| Formula | Symmetry | Theory | Volume of the unit cell [Å³] | Number of formula units Z | Volume per atom [Å³] |
|---|---|---|---|---|---|
| HfTiNbSn | P4mm, No. 99 | HSE06 hybrid DFT | 77.82 | 1 | 19.46 |